- ordered CoGa<sub>0.5</sub>Al<sub>0.5</sub> in Fm-3m, No. 225, (100) face, terminated by half a plane of GaAl over 2 Co: r2SCAN Co magnetic moment (topmost sites, within atomic spheres) 1.15 μB
- Fe6GeSi in P4/mmm, (101) surface, ending in half a plane of Fe over 2 Fe and GeSi: r2SCAN Fe magnetic moment (topmost sites, within atomic spheres) 2.88 μB
- MnCo<sub>4</sub>Ga<sub>5</sub> in P4/mmm, No. 123, (100) face, terminated by half a plane of Ga over MnCo<sub>4</sub>: r2SCAN Mn magnetic moment (topmost sites, within atomic spheres) 3.66 μB
- FeCrF<sub>5</sub> in P-1, No. 2, (1-13) face, terminated by F over FeCrF<sub>3</sub>: r2SCAN+U Fe magnetic moment (topmost sites, within atomic spheres) 3.42 μB, Cr magnetic moment (topmost sites, within atomic spheres) 2.33 μB
- CuSeO<sub>4</sub>·5H<sub>2</sub>O in P-1, No. 2, (001) face, terminated by half a plane of Cu over O: r2SCAN+rVV10 Cu magnetic moment (topmost sites, within atomic spheres) 0.70 μB
- BaMn2Ge2 in I4/mmm, (101) surface, ending in Ge over Mn: r2SCAN Mn magnetic moment (topmost sites, within atomic spheres) 3.71 μB
- Ti2V2Ru in I4/mmm, (101) surface, ending in half a plane of Ru over V: r2SCAN V magnetic moment (topmost sites, within atomic spheres) 2.00 μB
- CeErS<sub>3</sub> in P2<sub>1</sub>/m, No. 11, (100) face, terminated by S over Er (out of ErS), S (out of ErS) and CeS: r2SCAN (remark: 4f moments left out) Ce magnetic moment (topmost sites, within atomic spheres) 1.00 μB